Calculated properties

Calculations on wolframite-type InVO₄ (+3% biaxial strain in the (001) plane) with PBEsol+DMFT yield a highest long-lived on-site d-electron moment in the paramagnetic (PM) phase of 0.019 μ_B and a largest instantaneous d-electron local moment of 1.456 μ_B. Calculations on the Fe-Ga-Zn compound Fe₃GaZn₂ (P6/mmm, #191) (on the lattice of Fe3GaSn2) with PBEsol+DMFT yield a highest long-lived on-site d-electron moment in the paramagnetic (PM) phase of 2.193 μ_B and a largest instantaneous d-electron local moment of 2.551 μ_B. Calculations on the Ba-Co-Au-Zn compound Ba₄Co₂AuZn (P-6m2, #187) with PBEsol+DMFT yield a highest long-lived on-site d-electron moment in the paramagnetic (PM) phase of 0.986 μ_B, a largest instantaneous d-electron local moment of 1.559 μ_B and a QP mass enhancement of 1.784. Calculations on Mo₄Au₃O₁₂ (molybdenum gold oxide) (Im-3, #204) (on the lattice of Mo4Cu3O12) with PBEsol+DMFT yield a highest long-lived on-site d-electron moment in the paramagnetic (PM) phase of 0.175 μ_B, a largest instantaneous d-electron local moment of 1.646 μ_B and a QP mass enhancement of 1.181. With PBEsol+DMFT, we obtain for Na₃Mn₂AsO₆ (C2/m, #12) a highest long-lived on-site d-electron moment in the paramagnetic (PM) phase of 4.842 μ_B and a largest instantaneous d-electron local moment of 4.858 μ_B. With PBEsol+DMFT, we obtain for the Li-Ru compound Li₃Ru (P6₃/mmc, #194) (on the lattice of Mg3Ru) a highest long-lived on-site d-electron moment in the paramagnetic (PM) phase of 1.125 μ_B, a largest instantaneous d-electron local moment of 1.678 μ_B and a QP mass enhancement of 2.735. Calculations on Li substituting for Zn in Nb2ZnAl3 (P63/mmc) (1 in 6) with PBEsol+DMFT yield a highest long-lived on-site d-electron moment in the paramagnetic (PM) phase of 0.105 μ_B and a largest instantaneous d-electron local moment of 1.744 μ_B. With PBEsol+DMFT, we obtain for the Cr-Ir-Rh compound Cr₆IrRh (Pm-3, #200) a highest long-lived on-site d-electron moment in the paramagnetic (PM) phase of 0.480 μ_B, a largest instantaneous d-electron local moment of 2.079 μ_B and a QP mass enhancement of 1.464.